Calculated properties

1. InCa$_{3}$P$_{3}$ (Pnma): r2SCAN with spin–orbit coupling Seebeck tensor component S$_{aa}$ at 600 K without doping -426 μV/K, Seebeck tensor component S$_{aa}$ at 900 K without doping -383 μV/K, Seebeck tensor component S$_{bb}$ at 600 K without doping -551 μV/K, Seebeck tensor component S$_{bb}$ at 900 K without doping -462 μV/K, S$_{c}$ (undoped, 600 K) 551 μV/K, S$_{c}$ (undoped, 900 K) 394 μV/K
2. AlAuTe (C2/m): HSE06 with spin–orbit coupling intrinsic thermopower at 300 K -9 μV/K, intrinsic thermopower at 600 K -15 μV/K, intrinsic thermopower at 900 K -16 μV/K
3. AlCdSbSe (R3m): r2SCAN with spin–orbit coupling (remark: The undoped crystal's own electrons and holes change the coefficient by 10 μV/K or more up to 10¹⁸ per cm³ at 900 K, and the second set's often at heavier doping and lower temperature too. Those values hang on the gap, and on giving electrons and holes the same relaxation time. r2SCAN usually makes a gap too narrow. HSE06 gives these bands a gap of 1.06 eV) intrinsic thermopower at 600 K -276 μV/K, intrinsic thermopower at 900 K -214 μV/K
4. NiW$_{2}$B$_{2}$ (Immm): HSE06 with spin–orbit coupling S$_{c}$ (undoped, 300 K) -35 μV/K, S$_{c}$ (undoped, 600 K) -47 μV/K, S$_{c}$ (undoped, 900 K) -44 μV/K
5. Sn$_{2}$Ru$_{3}$Nb$_{2}$ (R3m): r2SCAN with spin–orbit coupling (remark: The undoped crystal's own electrons and holes change the coefficient by 10 μV/K or more up to 10¹⁸ per cm³ at 300 K, up to 10¹⁹ at 600 K and up to 10²⁰ at 900 K, and the second set's often at heavier doping and lower temperature too. Those values, of which some even have their sign reversed, hang on the gap, and on giving electrons and holes the same relaxation time. HSE06 gives these bands a gap of 0.69 eV) Seebeck tensor component S$_{aa}$ at 300 K without doping -269 μV/K, Seebeck tensor component S$_{aa}$ at 600 K without doping -97 μV/K, Seebeck tensor component S$_{aa}$ at 900 K without doping -41 μV/K, S$_{c}$ (undoped, 300 K) -189 μV/K, S$_{c}$ (undoped, 600 K) -157 μV/K, S$_{c}$ (undoped, 900 K) -123 μV/K
6. PbPt$_{5}$Si (P4/mmm): HSE06 with spin–orbit coupling intrinsic thermopower at 300 K 0 μV/K, intrinsic thermopower at 600 K 1 μV/K, intrinsic thermopower at 900 K -1 μV/K
7. ordered CdTe0.25Se0.25S0.5 (I-42m, #121): r2SCAN with spin–orbit coupling (remark: The undoped crystal's own electrons and holes change the coefficient by 10 μV/K or more up to 10¹⁸ per cm³ at 900 K, and the second set's often at heavier doping and lower temperature too. Those values hang on the gap, and on giving electrons and holes the same relaxation time. r2SCAN usually makes a gap too narrow. HSE06 gives these bands a gap of 1.44 eV) Seebeck tensor component S$_{aa}$ at 600 K without doping -599 μV/K, Seebeck tensor component S$_{aa}$ at 900 K without doping -397 μV/K, S$_{c}$ (undoped, 600 K) -688 μV/K, S$_{c}$ (undoped, 900 K) -466 μV/K
8. Sr2IrNbO6 (C2/m): r2SCAN with spin–orbit coupling (remark: The undoped crystal's own electrons and holes change the coefficient by 10 μV/K or more up to 10¹⁸ per cm³ at 900 K, and the second set's often at heavier doping and lower temperature too. Those values hang on the gap, and on giving electrons and holes the same relaxation time. r2SCAN usually makes a gap too narrow. HSE06 gives these bands a gap of 2.55 eV) intrinsic Seebeck coefficient along the direction of highest electrical conductivity at 900 K -736 μV/K, intrinsic Seebeck coefficient along the second most conductive axis at 900 K -510 μV/K, intrinsic S at T = 900 K along the principal axis with the smallest σ -494 μV/K
9. Cd$_{2}$SrSb$_{2}$ (P$\bar{3}$m1): r2SCAN with spin–orbit coupling (remark: The undoped crystal's own electrons and holes change the coefficient by 10 μV/K or more up to 10¹⁸ per cm³ at 300 K, up to 10¹⁹ at 600 K and up to 10¹⁹ at 900 K, and the second set's often at heavier doping and lower temperature too. Those values, of which some even have their sign reversed, hang on the gap, and on giving electrons and holes the same relaxation time. r2SCAN usually makes a gap too narrow. HSE06 gives these bands a gap of 0.40 eV) Seebeck tensor component S$_{aa}$ at 300 K without doping -194 μV/K, Seebeck tensor component S$_{aa}$ at 600 K without doping -178 μV/K, Seebeck tensor component S$_{aa}$ at 900 K without doping -146 μV/K, S$_{c}$ (undoped, 300 K) 336 μV/K, S$_{c}$ (undoped, 600 K) 351 μV/K, S$_{c}$ (undoped, 900 K) 312 μV/K
10. C$_{8}$HCsN$_{4}$O$_{2}$ (P$\bar{1}$): r2SCAN with spin–orbit coupling intrinsic Seebeck coefficient along the direction of highest electrical conductivity at 900 K 969 μV/K, intrinsic Seebeck coefficient along the second most conductive axis at 900 K -110 μV/K, intrinsic S at T = 900 K along the principal axis with the smallest σ 742 μV/K
11. Cs2PdI6 (Fm-3m): r2SCAN with spin–orbit coupling (remark: The undoped crystal's own electrons and holes change the coefficient by 10 μV/K or more up to 10²⁰ per cm³ at 300 K, up to 10²⁰ at 600 K and up to 10²¹ at 900 K, and the second set's often at heavier doping and lower temperature too. Those values, of which some even have their sign reversed, hang on the gap, and on giving electrons and holes the same relaxation time. r2SCAN usually makes a gap too narrow. HSE06 gives these bands a gap of 0.40 eV) intrinsic thermopower at 300 K -87 μV/K, intrinsic thermopower at 600 K -69 μV/K, intrinsic thermopower at 900 K -56 μV/K
12. trigonal Se: r2SCAN with spin–orbit coupling (remark: The undoped crystal's own electrons and holes change the coefficient by 10 μV/K or more up to 10¹⁸ per cm³ at 900 K, and the second set's often at heavier doping and lower temperature too. Those values hang on the gap, and on giving electrons and holes the same relaxation time. r2SCAN usually makes a gap too narrow. HSE06 gives these bands a gap of 1.54 eV) Seebeck tensor component S$_{aa}$ at 600 K without doping -169 μV/K, Seebeck tensor component S$_{aa}$ at 900 K without doping -28 μV/K, S$_{c}$ (undoped, 600 K) -144 μV/K, S$_{c}$ (undoped, 900 K) -23 μV/K
13. WErC$_{2}$ (Pnma): r2SCAN with spin–orbit coupling (remark: The undoped crystal's own electrons and holes change the coefficient by 10 μV/K or more up to 10²¹ per cm³ at 300 K, up to 10²¹ at 600 K and up to 10²¹ at 900 K, and the second set's often at heavier doping and lower temperature too. Those values, of which some even have their sign reversed, hang on the overlap, and on giving electrons and holes the same relaxation time. r2SCAN can close a real gap) S$_{c}$ (undoped, 300 K) -12 μV/K, S$_{c}$ (undoped, 600 K) -24 μV/K, S$_{c}$ (undoped, 900 K) -37 μV/K
14. ZnBeSi$_{2}$As$_{4}$ (I$\bar{4}$): HSE06 with spin–orbit coupling intrinsic thermopower at 900 K -103 μV/K
15. Mg2CoH5 (P4/nmm): r2SCAN with spin–orbit coupling (remark: The undoped crystal's own electrons and holes change the coefficient by 10 μV/K or more up to 10¹⁹ per cm³ at 600 K and up to 10²⁰ at 900 K, and the second set's often at heavier doping and lower temperature too. Those values, of which some even have their sign reversed, hang on the gap, and on giving electrons and holes the same relaxation time. r2SCAN usually makes a gap too narrow. HSE06 gives these bands a gap of 1.32 eV) Seebeck tensor component S$_{aa}$ at 300 K without doping -355 μV/K, Seebeck tensor component S$_{aa}$ at 600 K without doping -181 μV/K, Seebeck tensor component S$_{aa}$ at 900 K without doping -133 μV/K, S$_{c}$ (undoped, 300 K) -451 μV/K, S$_{c}$ (undoped, 600 K) -264 μV/K, S$_{c}$ (undoped, 900 K) -210 μV/K
16. Ga$_{2}$Se$_{5}$ (C2/m): r2SCAN with spin–orbit coupling intrinsic Seebeck coefficient along the direction of highest electrical conductivity at 900 K -443 μV/K, intrinsic Seebeck coefficient along the second most conductive axis at 900 K -370 μV/K, intrinsic S at T = 900 K along the principal axis with the smallest σ -91 μV/K